{"compound": "ScGe2SbSe5", "space_group": "Cm", "method": "hybrid DFT (HSE06)", "average distance from Se to its 4 nearest neighbors [angstrom]": 2.763}